Calculated properties

compound; space group; case; functional; lattice thermal conductivity κL in the a direction [W/m-K]; b-axis lattice thermal conductivity [W/m-K]; κL along c [W/m-K]
BaAlGeF; P4/nmm, #129; calculated at 600 K; r²SCAN; 3.5; 3.5; 1.4